DFT results

Compound	Symmetry	Method	Result
HfSiC$_{2}$	R3m	PET-OMat-S+D3(BJ) (machine-learned potential)	unit-cell volume (hexagonal axes) 156.6 Å³; number of formula units Z 3
BeSnN$_{2}$	P2$_{1}$	r2SCAN+rVV10	unit-cell volume (8 atoms) 89.52 Å³; volume per atom 11.19 Å³
CaTlAlN2	Cm	PBEsol	unit-cell volume (Z = 2) 144.1 Å³
V$_{3}$Mo$_{2}$Re$_{4}$N$_{8}$	Pmn2$_{1}$	r2SCAN	unit-cell volume (34 atoms) 349.9 Å³
Cs2(N3)(OH)	Pnma	r2SCAN	unit-cell volume 577.1 Å³; number of formula units Z 4; volume per atom 20.61 Å³
CsLiHgF6	P312	PET-MAD-S 1.6 (machine-learned potential)	unit-cell volume (Z = 1) 167.5 Å³
ScZnIn2	P4/mmm	r2SCAN	unit-cell volume 81.00 Å³; number of atoms in the cell 4; volume per atom 20.25 Å³
ZrTa$_{5}$C$_{6}$	P$\bar{3}$m1	rSCAN	unit-cell volume 136.2 Å³; number of atoms in the cell 12
hcp Ni	P63/mmc	PBEsol	unit-cell volume (2 atoms) 20.82 Å³; volume per atom 10.41 Å³
MgInBr2Cl	P4/mmm	PBEsol	unit-cell volume 134.7 Å³; number of atoms in the cell 5
K2SrBr4	I-42d	r2SCAN	unit-cell volume (28 atoms) 903.8 Å³
orthorhombic perovskite barium uranate(IV)	-	r2SCAN	unit-cell volume 345.0 Å³; number of formula units Z 4
ZnGaPO	Pca2$_{1}$	r2SCAN+rVV10	unit-cell volume 270.6 Å³; number of formula units Z 4; volume per atom 16.91 Å³
Sr2YS3	P-3m1	r2SCAN+rVV10	unit-cell volume 147.7 Å³; number of formula units Z 1
Ag$_{2}$Bi$_{2}$O$_{2}$SSe	P4mm	r2SCAN+rVV10	unit-cell volume (Z = 1) 145.2 Å³; volume per atom 18.15 Å³
Co3AuO6	P2/m	r2SCAN+U	unit-cell volume 130.7 Å³; number of formula units Z 1